Simulation summary

Task: estimate the r2SCAN+U result for triclinic magnesium chromium tungsten oxide Mg2CrWO6 in P1.
Answer: nearest-neighbour bond length d(W–O) 1.89 Å, nearest-neighbour bond length d(Cr–O) 1.97 Å and nearest-neighbour bond length d(Mg–O) 2.00 Å

Q: What does r2SCAN+rVV10 give for monoclinic lanthanum ruthenium selenide La6RuSe5 in C2/m?
A: The mass per unit volume is 6.50 g/cm^3.